DFT results

LaGe5 in Immm by DFT-PBEsol -> wavenumber of the lowest-lying optical phonon at the Brillouin zone centre (negative if imaginary) 80.78 cm^-1
ordered Hf$_{0.5}$Zr$_{0.5}$Mn$_{2}$ in #216 by DFT-HSE06 (remark: doubtful) -> wavenumber of the lowest-lying optical phonon at the Brillouin zone centre (negative if imaginary) 98.82 cm^-1
SrLa$_{2}$Se$_{4}$ in #227 by PET-OMAD-S (machine-learned potential) -> wavenumber of the lowest-lying optical phonon at the Brillouin zone centre (negative if imaginary) -40.77 cm^-1
Al$_{3}$BN$_{4}$ in #215, under 4.5 GPa pressure by r²SCAN+D4 -> wavenumber of the lowest-lying optical phonon at the Brillouin zone centre (negative if imaginary) 352.3 cm^-1, orientationally averaged electronic relative permittivity ε$_{r}$,∞ 4.451, polarization-averaged long-wavelength refractive index 2.110, n$_{e}$ − n$_{o}$ 0.000
ZrAuCd$_{2}$ in #123 by DFT-HSE06 -> wavenumber of the lowest-lying optical phonon at the Brillouin zone centre (negative if imaginary) 62.15 cm^-1
Y$_{2}$CBr$_{2}$ in #166 by DFT (LDA) -> wavenumber of the lowest-lying optical phonon at the Brillouin zone centre (negative if imaginary) 82.39 cm^-1
1T-Sc$_{2}$CCl$_{2}$ by DFT (LDA) -> wavenumber of the lowest-lying optical phonon at the Brillouin zone centre (negative if imaginary) 133.3 cm^-1
BaPd2Si2 in P4/nmm by DFT-PBEsol -> wavenumber of the lowest-lying optical phonon at the Brillouin zone centre (negative if imaginary) 77.88 cm^-1
Pb$_{2}$Sn$_{2}$Se$_{2}$STe in #8 by DFT-PBEsol -> wavenumber of the lowest-lying optical phonon at the Brillouin zone centre (negative if imaginary) 30.90 cm^-1
CoNi$_{3}$Cu$_{2}$Sn$_{2}$ in #69 by DFT-r2SCAN -> wavenumber of the lowest-lying optical phonon at the Brillouin zone centre (negative if imaginary) 72.36 cm^-1
Li$_{4}$AgI$_{5}$ in #160 by DFT-r2SCAN -> wavenumber of the lowest-lying optical phonon at the Brillouin zone centre (negative if imaginary) 15.92 cm^-1, orientationally averaged electronic relative permittivity ε$_{r}$,∞ 3.304, polarization-averaged long-wavelength refractive index 1.818, n$_{e}$ − n$_{o}$ -0.016
CdN$_{6}$ in #5 by HISS+SOC -> wavenumber of the lowest-lying optical phonon at the Brillouin zone centre (negative if imaginary) 57.71 cm^-1
In4P3Sb in Pmm2 by DFT-HSE06 -> wavenumber of the lowest-lying optical phonon at the Brillouin zone centre (negative if imaginary) 47.90 cm^-1
VWCN in Pmn21 by DFT-PBEsol -> wavenumber of the lowest-lying optical phonon at the Brillouin zone centre (negative if imaginary) 174.8 cm^-1
W$_{5}$Fe in #123 by DFT-HSE06 -> wavenumber of the lowest-lying optical phonon at the Brillouin zone centre (negative if imaginary) 86.65 cm^-1
Sr$_{3}$TaVO$_{8}$ in #160, using the Sr$_{3}$VAsO$_{8}$ cell parameters by DFT-PBEsol -> wavenumber of the lowest-lying optical phonon at the Brillouin zone centre (negative if imaginary) -146.4 cm^-1, orientationally averaged electronic relative permittivity ε$_{r}$,∞ 3.900, polarization-averaged long-wavelength refractive index 1.975, n$_{e}$ − n$_{o}$ 0.025